- Ba₂CuF₆ [I4/mmm, tetragonal]: TPSS (remark: other calculations of this phase find no net moment) net magnetic moment per formula unit 1.00 μB
- La₂TiNiO₆ [Fm3̄m, cubic]: DFT (LDA) (remark: another spin order may be lower) magnetic moment 2.0 μB per formula unit
- AgC₂Sb [Cc, monoclinic]: r2SCAN+rVV10 net moment 0.00 μB/formula unit
- Na₂HgGe [P6₃/mmc, hexagonal]: r2SCAN+rVV10 net magnetic moment per formula unit 0.00 μB
- ScVO₄ [P4̄3m, cubic]: DFT (r2SCAN) magnetic moment 0.00 μB per formula unit
- ScAl₇N₈ [Cm, monoclinic]: hybrid DFT (HSE06) magnetic moment per formula unit 0.00 μB
- V₇O₁₅ [Cm, monoclinic]: r2SCAN+U magnetic moment per formula unit 0.00 μB
- HfMn₂Co₃Sb₃ [Imm2, orthorhombic]: DFT (r2SCAN) net moment per formula unit 6.06 μB
- BiPtI [P4₂/mmc, tetragonal]: r2SCAN+rVV10 net moment 0.00 μB per formula unit
- Cu₆SnO₈ [Fm3̄m, cubic]: DFT (r2SCAN) total magnetic moment per formula unit 0.00 μB
- MgSiF6 [R-3]: DFT (r2SCAN) total spin moment 0.00 μB per formula unit
- MoReS₄ [P6̄m2, hexagonal]: LAK (remark: another spin order may be lower) magnetic moment per formula unit 1.00 μB
- LiScVF₆ [P4₂nm, tetragonal]: r2SCAN+U net magnetic moment 3.00 μB/formula unit
- Ir8FeCo [Cmmm]: DFT (r2SCAN) (remark: another spin order may be lower) net magnetic moment 5.27 μB per formula unit
- PtGeBr₆ [R3̄, rhombohedral]: rev-vdW-DF2 magnetic moment 0.00 μB per formula unit
- LuVO₃ [Cc, monoclinic]: DFT (r2SCAN) (remark: the magnetic order is undecided) magnetic moment 2.0 μB/formula unit
- V₂Cr₃Si [P1̄, triclinic]: DFT (r2SCAN) total spin moment per formula unit 0.01 μB
- K₄Na₂Ni₂O₅ [P4₂/mnm, tetragonal]: PBE+U net magnetic moment 0.00 μB per formula unit
- PaBeGe [P63/mmc]: DFT-PBEsol magnetic moment 0.00 μB per formula unit
- TiSn₂O₄ [P4₂/mbc, tetragonal]: r2SCAN+rVV10 net moment 0.00 μB per formula unit
- ZrPd₆Au [P4/mmm, tetragonal]: DFT (r2SCAN) net magnetic moment 0.00 μB/formula unit
- LiMnO₂ [Pmmn, orthorhombic]: r2SCAN+rVV10 magnetic moment 0.00 μB/formula unit
- YC₃N₅ [P2₁/c, monoclinic]: DFT (r2SCAN) magnetic moment 0.00 μB per formula unit
- AsNiO₃ [Pnma, orthorhombic]: DFT-PBEsol (remark: not the ground state) magnetic moment 1.00 μB per formula unit